K3AuI2 (I4/mmm) was studied in DFT-LDA, where its volume of the conventional unit cell (12 atoms) equals 450.5 Å³.
Within HSE03, GaAgY₂ (#38) is found to have a volume of the conventional unit cell of 195.7 Å³ and a number of atoms in the cell of 8.
Within PET-OMat-S (machine-learned potential), Zn₂HgSeTe₂ (#3) is found to have a volume of the conventional unit cell of 160.5 Å³ and a number of atoms in the cell of 6.
rock salt MnO was studied in r2SCAN+U, where its volume of the conventional unit cell equals 87.60 Å³, its number of formula units Z equals 4 and its volume per atom equals 10.95 Å³.
Within r²SCAN, Sn₄Pt (#68) is found to have a volume of the conventional unit cell of 479.0 Å³ and a number of atoms in the cell of 20.
OsBa₂O₆ (#225) was studied in GGA-PBEsol, where its volume of the conventional unit cell (36 atoms) equals 535.7 Å³.
SiSb₄ (#11) was studied in r2SCAN+rVV10, where its volume of the conventional unit cell equals 2323 Å³ and its number of formula units Z equals 16.
Within r²SCAN, Al₂Co₁₃Y₃ (#65) is found to have a volume of the conventional unit cell (36 atoms) of 511.6 Å³.
CdCaF₄ (#123) was studied in r2SCAN+D4, where its volume of the conventional unit cell equals 78.88 Å³ and its number of formula units Z equals 1.
ScAcTeO₆ (#149) was studied in r²SCAN, where its volume of the conventional unit cell (9 atoms) equals 132.8 Å³.
Within r²SCAN, Ti₃Hf₃C₂N₃ (#1) is found to have a volume of the conventional unit cell (Z = 1) of 131.0 Å³.
Within HISS, ZnPd₂Pt (#47) (remark: doubtful: it relaxed to a cell whose proportions differ from the given one's by over 8%) is found to have a volume of the conventional unit cell of 58.44 Å³ and a number of atoms in the cell of 4.
MoVS₄ (#187) was studied in PBE+D3(BJ), where its volume of the conventional unit cell equals 101.2 Å³, its number of formula units Z equals 1 and its volume per atom equals 16.87 Å³.
Zn₄C₄PN₇ (#1) was studied in GGA-PBEsol, where its volume of the conventional unit cell (Z = 1) equals 225.4 Å³ and its volume per atom equals 14.09 Å³.
Within r2SCAN+rVV10, SnPb₄S₅ (#87) is found to have a volume of the conventional unit cell of 516.4 Å³ and a number of formula units Z of 2.
Within GGA-PBEsol, La₂S₂Se (#71) is found to have a volume of the conventional unit cell of 321.8 Å³ and a number of atoms in the cell of 10.
NbTaPdSe₆ (#8) was studied in PBE+D3(BJ), where its volume of the conventional unit cell (18 atoms) equals 381.9 Å³.
Within PET-MAD-S 1.6+D3(BJ) (machine-learned potential), Zn₅SSe₄ (#160) is found to have a volume of the conventional unit cell (hexagonal axes) of 651.0 Å³ and a number of atoms in the cell of 30.
InAlPAs (#24) was studied in GGA-PBEsol, where its volume of the conventional unit cell (16 atoms) equals 383.8 Å³.
Within PET-MAD-S 1.6 (machine-learned potential), Na₂FBr (#166) is found to have a volume of the conventional unit cell (hexagonal axes) of 224.8 Å³ and a number of atoms in the cell of 12.
InIr₃ (#139) was studied in rev-vdW-DF2, where its volume of the conventional unit cell (8 atoms) equals 124.8 Å³.
Within AM05, ZnHgSe₂ (#160) is found to have a volume of the conventional unit cell (hexagonal axes) of 620.8 Å³ and a number of formula units Z of 6.
Nb2CoSb (P21/m) was studied in PET-OMat-S (machine-learned potential), where its volume of the conventional unit cell equals 141.6 Å³, its number of formula units Z equals 2 and its volume per atom equals 17.70 Å³.
Within HSE, Pb2MgCdSn2Se6 (C2) is found to have a volume of the conventional unit cell of 631.2 Å³ and a number of atoms in the cell of 24.